## Ag2IBr in P4/mmm
PET-OMAD-S (machine-learned potential) results
volume of the unit cell: 99.73 Å³
number of atoms in the cell: 4

## CdHgSnSe4 in No. 82
PET-OMat-S (machine-learned potential) results
cell volume (14 atoms): 422.2 Å³
volume per atom: 30.16 Å³

## SiSe2 in No. 164
r2SCAN+D3(BJ) results
volume of the unit cell: 64.47 Å³
number of atoms in the cell: 3

## Cu2Pb3Se2Te3 in No. 160
SevenNet-l3i5 (machine-learned potential) results
unit cell volume (hexagonal axes, Z = 3): 806.8 Å³

## Sn3SiGe3C3 in Cm
r2SCAN meta-GGA results
volume of the conventional unit cell: 352.1 Å³
number of atoms in the cell: 20
volume per atom: 17.60 Å³

## AcGaGe in No. 119
r2SCAN meta-GGA results
cell volume V: 308.0 Å³
number of atoms in the cell: 12
volume per atom: 25.67 Å³

## EuH2S2 in No. 164
r2SCAN+rVV10 results
unit cell volume (Z = 1): 102.0 Å³
volume per atom: 20.41 Å³

## Fe3Ni in Fm-3m
r2SCAN meta-GGA results
volume of the conventional unit cell (16 atoms): 185.6 Å³
volume per atom: 11.60 Å³

## K3NiO4 in No. 42
r2SCAN+U results
unit-cell volume: 545.9 Å³
number of formula units Z: 4

## AlBiS2 in No. 13
DFT (PBEsol) results
conventional cell volume (8 atoms): 172.7 Å³
volume per atom: 21.58 Å³

## cubic K2SiF6 in Fm-3m
DFT (PBE) results
conventional cell volume (36 atoms): 563.7 Å³
volume per atom: 15.66 Å³

## Na2RhNpSe4 in No. 10
r2SCAN meta-GGA results
unit cell volume (8 atoms): 185.9 Å³

## InBiS2 in No. 15
r2SCAN meta-GGA results
unit cell volume: 405.7 Å³
number of formula units Z: 4

## Co6HfTaTiSi6 in No. 42
HSE03 results
volume of the conventional unit cell: 754.4 Å³
number of formula units Z: 4
volume per atom: 12.57 Å³

## InTe2 in No. 12
vdW-DF2 results
remark: doubtful: this method may have relaxed the cell to another structure than the given one
volume of the conventional unit cell (12 atoms): 453.1 Å³
volume per atom: 37.76 Å³

## Cu2PSe3 in No. 44
r2SCAN+rVV10 results
unit cell volume: 242.9 Å³
number of formula units Z: 2